With r2SCAN meta-GGA, we obtain for Sr3O6P (space group Cmc21, orthorhombic) a C11 of 113 GPa, a C12 of 33.1 GPa, a C13 of 52.1 GPa, a C22 of 74.9 GPa, a C23 of 49.5 GPa and a C33 of 106 GPa.